Simulation summary

| compound | symmetry | functional | result | experiment |
|---|---|---|---|---|
| tetragonal Y2IrO6 | P42/mnm | r2SCAN shifted to the HSE06 gap | ordinary-ray index of refraction at a wavelength of 589 nm 2.97; refractive index at 589 nm for light polarized along c 2.80 | - |
| C10H19Cl2N5O2 | P21 | r2SCAN+rVV10 shifted to the HSE06 gap | real part of the refractive index at 589 nm with the electric field 16° off the a axis 1.63; RI at 589 nm (along b) 1.65; refractive index (589 nm, 32° from c) 1.69 | - |
| monoclinic Na4Ni5(PO4)2(P2O7)2 | P21/c | r2SCAN+U shifted to the HSE06 gap | RI at 589 nm (along b) 1.66; refractive index at 589 nm for light polarized along c 1.66; RI (589 nm, ⊥ bc plane) 1.68 | - |
| monoclinic Cd2PtBr8 | C2/m | r2SCAN+rVV10 shifted to the HSE06 gap | real part of the refractive index at 589 nm with the electric field 26° off the a axis 2.39; RI at 589 nm (along b) 2.70; refractive index (589 nm, 29° from c) 3.07 | - |
| tetragonal Ba5Y8Zn4O21 | I4/m | r2SCAN shifted to the HSE06 gap | ordinary-ray index of refraction at a wavelength of 589 nm 2.01; refractive index at 589 nm for light polarized along c 2.00 | - |
| monoclinic Cr(SO4)F | C2/c | r2SCAN+U shifted to the HSE06 gap | real part of the refractive index at 589 nm with the electric field 59° off the a axis 1.72; RI at 589 nm (along b) 1.76; refractive index (589 nm, 30° from c) 1.78 | - |
| C7H7N3O3 | Pmn21 | r2SCAN+rVV10 shifted to the HSE06 gap | refractive index n along [100] at λ = 589 nm 1.82; RI at 589 nm (along b) 1.61; refractive index at 589 nm for light polarized along c 1.89 | - |
| triclinic C15H9BrClN2O3Re | P-1 | r2SCAN+rVV10 shifted to the HSE06 gap | refractive index (589 nm, 17° from c) 1.86; principal refractive index at 589 nm approximately along b* 2.07; real part of the refractive index at 589 nm with the electric field 25° off the a axis 2.43 | - |
| monoclinic Cs4CeO4 | C2/m | r2SCAN+rVV10 shifted to the HSE06 gap | real part of the refractive index at 589 nm with the electric field 12° off the a axis 1.96; RI at 589 nm (along b) 2.01; refractive index (589 nm, 43° from c) 2.06 | - |
| orthorhombic CsCuCdF6 | Imma | r2SCAN shifted to the HSE06 gap | refractive index n along [100] at λ = 589 nm 1.80; RI at 589 nm (along b) 1.66; refractive index at 589 nm for light polarized along c 1.68 | - |
| monoclinic C11H12O3 | C2 | r2SCAN+rVV10 shifted to the HSE06 gap | RI at 589 nm (along b) 1.60; refractive index (589 nm, 13° from c) 1.86; real part of the refractive index at 589 nm with the electric field 22° off the a axis 2.07 | - |
| orthorhombic Ag2CdGeS4 | Pna21 | r2SCAN shifted to the HSE06 gap | refractive index n along [100] at λ = 589 nm 2.70; RI at 589 nm (along b) 2.72; refractive index at 589 nm for light polarized along c 2.75 | - |
| triclinic C4H4ClCuN2S | P-1 | r2SCAN+rVV10 shifted to the HSE06 gap | n(589 nm) at 29° from the b axis 2.16; refractive index (589 nm, 36° from c) 2.35; real part of the refractive index at 589 nm with the electric field 36° off the a axis 2.75 | - |
| monoclinic Rb2Ag2PuSe4 | C2/m | r2SCAN+rVV10 shifted to the HSE06 gap | RI at 589 nm (along b) 2.40; real part of the refractive index at 589 nm with the electric field 8° off the a axis 2.42; RI at 589 nm (close to the ab-plane normal) 2.53 | - |
| tetragonal CuScTeO6 | P42nm | r2SCAN shifted to the HSE06 gap | ordinary-ray index of refraction at a wavelength of 589 nm 2.99; refractive index at 589 nm for light polarized along c 2.84 | - |
| orthorhombic samarium oxycarbonate | Cmcm | r2SCAN shifted to the HSE06 gap | refractive index n along [100] at λ = 589 nm 1.82; RI at 589 nm (along b) 1.91; refractive index at 589 nm for light polarized along c 1.90 | - |
| orthorhombic Mg2Mn3O8 | Pmn21 | r2SCAN+U shifted to the HSE06 gap | refractive index n along [100] at λ = 589 nm 2.41; RI at 589 nm (along b) 2.41; refractive index at 589 nm for light polarized along c 2.18 | - |
| triclinic Na3SrB5O10 | P-1 | r2SCAN shifted to the HSE06 gap | n(589 nm) at 44° from the b axis 1.54; RI at 589 nm (almost normal to the bc plane) 1.56; refractive index (589 nm, 36° from c) 1.59 | - |
| pentahydrite (MgSO4·5H2O) | - | r2SCAN+rVV10 shifted to the HSE06 gap | n(589 nm) at 55° from the b axis 1.50; refractive index (589 nm, 33° from c) 1.51; real part of the refractive index at 589 nm with the electric field 33° off the a axis 1.53 | - |
| KGaSiO4 | P31c | r2SCAN shifted to the HSE06 gap | ordinary-ray index of refraction at a wavelength of 589 nm 1.58; refractive index at 589 nm for light polarized along c 1.57 | KGaSiO4 (phase not stated): refractive index 1.569 (at 589 nm, middle principal value), refractive index 1.579 (at 589 nm, greatest principal value) |
| triclinic Li5MnO4 | P-1 | r2SCAN+U shifted to the HSE06 gap | real part of the refractive index at 589 nm with the electric field 38° off the a axis 1.73; refractive index (589 nm, 46° from c) 1.90; n(589 nm) at 35° from the b axis 1.91 | - |
| triclinic SrCaLaSbO6 | P-1 | r2SCAN shifted to the HSE06 gap | refractive index (589 nm, 11° from c) 1.90; real part of the refractive index at 589 nm with the electric field 43° off the a axis 1.92; n(589 nm) at 42° from the b axis 1.93 | - |
| BaRu2O6 | P-31m | r2SCAN shifted to the HSE06 gap | ordinary-ray index of refraction at a wavelength of 589 nm 3.11; refractive index at 589 nm for light polarized along c 2.38 | - |
| monoclinic C10H12N4O4 | P21 | r2SCAN+rVV10 shifted to the HSE06 gap | real part of the refractive index at 589 nm with the electric field 15° off the a axis 1.69; RI at 589 nm (along b) 1.74; refractive index (589 nm, 17° from c) 1.85 | - |
| tetragonal K2MgSnO4 | I-4 | r2SCAN shifted to the HSE06 gap | ordinary-ray index of refraction at a wavelength of 589 nm 1.71; refractive index at 589 nm for light polarized along c 1.70 | - |
| trigonal YCu3(OH)6Cl3 | P-3m1 | r2SCAN shifted to the HSE06 gap | ordinary-ray index of refraction at a wavelength of 589 nm 1.83; refractive index at 589 nm for light polarized along c 1.79 | - |
| PrP5O14 | P21/c | r2SCAN shifted to the HSE06 gap | refractive index (589 nm, 35° from c) 1.61; real part of the refractive index at 589 nm with the electric field 34° off the a axis 1.61; RI at 589 nm (along b) 1.63 | refractive index 1.65 (monoclinic I) |
| K2SnBr4 | P21212 | r2SCAN+rVV10 shifted to the HSE06 gap | refractive index n along [100] at λ = 589 nm 1.98; RI at 589 nm (along b) 2.01; refractive index at 589 nm for light polarized along c 2.02 | - |
| orthorhombic Na3BaSr2Sb2As | Amm2 | r2SCAN+rVV10 shifted to the HSE06 gap | refractive index n along [100] at λ = 589 nm 3.54; RI at 589 nm (along b) 3.75; refractive index at 589 nm for light polarized along c 3.69 | - |
| monoclinic LiYb2OsO6 | P21/c | r2SCAN shifted to the HSE06 gap | real part of the refractive index at 589 nm with the electric field 7° off the a axis 2.39; RI at 589 nm (close to the ab-plane normal) 2.77; RI at 589 nm (along b) 3.51 | - |
| LiSrTa2O6(OH) | Ama2 | r2SCAN shifted to the HSE06 gap | refractive index n along [100] at λ = 589 nm 2.02; RI at 589 nm (along b) 2.02; refractive index at 589 nm for light polarized along c 2.00 | - |
| orthorhombic Bi2GaTaO7 | Imma | r2SCAN shifted to the HSE06 gap | refractive index n along [100] at λ = 589 nm 2.55; RI at 589 nm (along b) 2.43; refractive index at 589 nm for light polarized along c 2.49 | - |